Q: What does LDA give for Co3Pt2Si5 (space group C2/m, no. 12) (remark: doubtful: it includes the strain energy of another functional's geometry)?
A: The ΔHf is -0.4 eV/atom.

Q: What does GW (G₀W₀@r2SCAN) give for Si7Ge2Sn5 (space group R3m, no. 160) (at 3 GPa)?
A: The calculated Eg (direct) is 0.611 eV.

Q: What does HSE06 give for Nb incorporated on the Si site in HfSiO4 glass (site-averaged) (remark: this method failed its lab check; a learned potential made the glass)?
A: The E(0/+) - E_VBM is 3.88 eV, the E_CBM - E(0/+) is 2.06 eV, the E(-/0) - E_VBM is 4.75 eV and the E_CBM - E(-/0) is 1.19 eV.

Task: estimate the r²SCAN result for YPd4Ge12 (space group Im-3, no. 204).
Answer: electronic DOS at the Fermi energy 0.53 per eV per atom